{"compound": "La2AuCu", "space_group": "Pmn2_1, No. 31", "method": "optB86b-vdW", "density of states within about 0.2 eV of the Fermi level [states/eV per atom]": 0.752}
{"compound": "Ti8Si2C3N3", "space_group": "P-3m1, No. 164", "method": "r²SCAN", "states at the Fermi level per eV per atom of its element (Ti 3d)": 0.49, "states at the Fermi level per eV per atom of its element (Si 3p)": 0.16, "states at the Fermi level per eV per atom of its element (C 2p)": 0.046, "states at the Fermi level per eV per atom of its element (N 2p)": 0.097}
{"compound": "Rh5Cd", "space_group": "P4/mmm, No. 123", "method": "PET-OMAD-S (machine-learned potential)", "lowest optical phonon at the zone centre (negative if imaginary) [cm⁻¹]": 84.60}
{"compound": "BaNpS3", "space_group": "Pnma, No. 62", "method": "r2SCAN+rVV10", "energy above hull [meV/atom]": 0.0, "cohesive energy [eV/atom]": 5.43, "density [g/cm³]": 5.65, "formation energy with spin-orbit coupling [eV/atom]": -2.153}
{"compound": "SrPd3P", "space_group": "P4mm", "method": "r²SCAN", "nearest neighbours (Pd–P) [Å]": 2.29, "nearest neighbours (Sr–Pd) [Å]": 3.19}
{"compound": "La4Ru2Zn", "space_group": "R-3m", "method": "r²SCAN", "electrons per atom (filled shells, Zn 3d)": 9.9, "band centre from the Fermi level (filled shells, Zn 3d) [eV]": -7.47}
{"compound": "KNa2BN2", "space_group": "I4/mmm, No. 139", "system": "mobile electrons", "method": "HSE06 + SOC", "Seebeck coefficient at 300 K (doping 1e+18 per cm³) [μV/K]": -389, "Seebeck coefficient at 300 K (doping 1e+19 per cm³) [μV/K]": -200, "Seebeck coefficient at 300 K (doping 1e+20 per cm³) [μV/K]": -62}
{"compound": "CaPd2Al2", "space_group": "P4/nmm, No. 129", "method": "r²SCAN", "colour CIELAB (L*)": 88, "colour CIELAB (a*)": -2, "colour CIELAB (b*)": 7, "colour CIELAB (C*)": 7}
{"compound": "CoTcO5", "space_group": "C2/c", "method": "r2SCAN+U", "nearest neighbours (Tc–O) [Å]": 1.71, "nearest neighbours (Co–O) [Å]": 1.76}
{"compound": "NiSc2NpO8", "space_group": "C2/m, No. 12", "method": "r2SCAN+U", "mean electron effective mass [m_e]": 1.10}
{"compound": "hexagonal Nb2AlC(0001)/tetragonal praseodymium oxychloride (001) interface", "method": "r2SCAN+rVV10", "shortest distance across [Å]": 2.55, "interface dipole [eV]": 1.09}
{"compound": "MgGa2Se2S2", "space_group": "R-3m", "system": "N on S's site", "method": "r2SCAN+rVV10 with HSE06 band edges", "remark": "further charges may be stable", "emission width at 300 K (electron capture at charge 0) [eV]": 0.45}
{"compound": "CsBe4As3", "space_group": "P4/mmm, No. 123", "method": "GGA-PBEsol", "calculated smallest direct gap [eV]": 0.644}
{"compound": "PoSe2", "space_group": "P-3m1, No. 164", "system": "temperature: 600, bands: hse06, carriers: electrons, doping: 19", "method": "strained cells' levels (r2SCAN, without spin-orbit coupling)", "electrons' deformation potential [eV]": 5.2}
{"compound": "Ba3Sr4Ca", "space_group": "Immm, No. 71", "method": "r²SCAN", "magnetisation [T]": 0.007, "spin polarisation at Fermi level [%]": 14}
{"compound": "CaSiN2", "space_group": "Pbca, No. 61", "system": "N vacancy (V_N), site 8c at 0.2 0.57 0.41", "method": "r2SCAN with HSE06 band edges", "remark": "further charges may be stable", "unpaired electrons (charge +3)": 0.00, "unpaired electrons (charge +1)": 0.00, "unpaired electrons (charge 0)": 1, "unpaired electrons (charge -1)": 0.00}
{"compound": "YCuF6", "space_group": "R-3, No. 148", "method": "r²SCAN", "net magnetic moment [μB/atom]": 0.0}
{"compound": "Sr4AgZn3", "space_group": "Pmm2, No. 25", "method": "r²SCAN", "unscreened plasma energy of free electrons [eV]": 3.76, "least unscreened plasma energy over polarisations [eV]": 2.57, "lowest plasmon [eV]": 9.25, "plasmonic quality −ε1/ε2 at 633 nm": 1.2, "sunlight absorbed by an opaque piece [%]": 30, "daylight through a 10 nm film [%]": 50}
{"compound": "ZnMoN2", "space_group": "P63/mmc", "method": "HSE", "calculated smallest direct gap [eV]": 2.384}
{"compound": "SrGa2As2", "space_group": "P6_3/mmc, No. 194", "method": "r²SCAN", "electron density of states mass [m_e]": 0.056, "effective density of conduction states at 300 K [per cm³]": 3.3e+17, "distance to the next conduction band [eV]": 0.67, "hole mass [m_e]": 0.11, "hole density of states mass [m_e]": 0.20, "effective density of valence states at 300 K [per cm³]": 2.3e+18}
{"compound": "Cs2Pd(N3)4", "space_group": "P2_1/c, No. 14", "method": "r²SCAN", "energy above hull [meV/atom]": 285, "cohesive energy [eV/atom]": 4.02, "density [g/cm³]": 3.22}
{"compound": "HfMoIr6", "space_group": "P4/mmm", "method": "r²SCAN", "bulk modulus [GPa]": 329}
{"compound": "PdIn2(111) surface", "space_group": "Fm-3m, No. 225", "system": "11.0 Å film", "method": "r²SCAN", "surface energy [J/m2]": 0.9}
{"compound": "Nd2Ta2O7Cl2", "space_group": "C2/m", "method": "HSE", "electronic permittivity": 4.27, "refractive index": 2.07, "birefringence": 0.060, "reflectance below the gap": 0.121, "electronic polarisability [Å³ per formula unit]": 23.8}